pyroxene-type GaBiO<sub>3</sub> | HSE06 | volume of the unit cell 280.4 Å³ | number of formula units Z 4
tetragonal Au<sub>3</sub>Zr<sub>2</sub>Mg (P4/mmm) | r2SCAN | volume of the unit cell (Z = 1) 114.1 Å³
tetragonal TaRb<sub>3</sub>O<sub>8</sub> (I-42m) | LDA | volume of the unit cell (24 atoms) 366.2 Å³
orthorhombic ZnPt<sub>2</sub>ScSr (F222) | PET-MAD-S 1.6 (machine-learned potential) | volume of the unit cell (20 atoms) 423.4 Å³ | volume per atom 21.17 Å³
AlHf3N5 (P-31m) | r2SCAN | volume of the unit cell 284.4 Å³ | number of atoms in the cell 18 | volume per atom 15.80 Å³
rock-salt SrSe (Fm-3m) | PBE | volume of the unit cell 249.5 Å³ | number of formula units Z 4
cubic SrGeBr<sub>6</sub> (Fm-3m) | r²SCAN+rVV10+SOC | volume of the unit cell 1314 Å³ | number of formula units Z 4
monoclinic PtPd<sub>2</sub>Rh<sub>2</sub>Fe<sub>4</sub> (C2/m) | r2SCAN | volume of the unit cell 247.9 Å³ | number of formula units Z 2
rhombohedral CaMnB<sub>2</sub>O<sub>6</sub> (R-3) | r²SCAN+rVV10 | volume of the unit cell (hexagonal axes) 297.3 Å³ | number of formula units Z 3
monoclinic La<sub>4</sub>AsTe<sub>2</sub>Se (P2/m) | r²SCAN+rVV10 | volume of the unit cell 249.8 Å³ | number of formula units Z 1
monoclinic Ta<sub>2</sub>Hf<sub>2</sub>Mg<sub>3</sub>S<sub>8</sub> (P2/m) | PBEsol | volume of the unit cell 257.9 Å³ | number of formula units Z 1
trigonal Cr<sub>2</sub>GeTe<sub>3</sub> (P-3) | r²SCAN+rVV10 | volume of the unit cell (Z = 12) 1794 Å³
orthorhombic Pd<sub>5</sub>V (Cmmm) | r2SCAN | volume of the unit cell (12 atoms) 175.9 Å³
monoclinic Mo<sub>2</sub>SrBaO<sub>8</sub> (Pm) | mBEEF | volume of the unit cell 205.2 Å³ | number of formula units Z 1 | volume per atom 17.10 Å³
hcp tin (P6<sub>3</sub>/mmc) | MACE-MPA-0 (machine-learned potential) | volume of the unit cell 54.96 Å³ | number of atoms in the cell 2
rhombohedral La<sub>2</sub>Ge<sub>2</sub>Te (R-3m) | PET-OMAD-S (machine-learned potential) | volume of the unit cell (hexagonal axes) 409.6 Å³ | number of formula units Z 3
hexagonal silicon phosphide (SiP) (P6<sub>3</sub>/mmc) | r²SCAN+rVV10 | volume of the unit cell 165.0 Å³ | number of formula units Z 4
Ca2NiPdIn4 (Amm2) | r2SCAN | volume of the unit cell 352.6 Å³ | number of atoms in the cell 16
orthorhombic Co<sub>2</sub>MoHfSi<sub>2</sub> (Pmc2<sub>1</sub>) | PET-MAD-S 1.6 (machine-learned potential) | volume of the unit cell 158.7 Å³ | number of atoms in the cell 12 | volume per atom 13.22 Å³
cubic Os<sub>2</sub>Pu (Fd-3m) | PBEsol | volume of the unit cell 416.8 Å³ | number of atoms in the cell 24
tetragonal NiPd<sub>2</sub>PtGe<sub>2</sub> (P-4m2) | GAM | volume of the unit cell (Z = 1) 89.88 Å³
tetragonal Sr<sub>4</sub>BaO<sub>5</sub> (I4/mmm) | r²SCAN+rVV10 | volume of the unit cell (20 atoms) 357.2 Å³
tetragonal Ga<sub>2</sub>ZnAuSr (I-4m2) | r2SCAN | volume of the unit cell (10 atoms) 208.1 Å³
orthorhombic PbCaSr (Pnma) | SevenNet-0 (machine-learned potential) | volume of the unit cell 441.8 Å³ | number of atoms in the cell 12 | volume per atom 36.82 Å³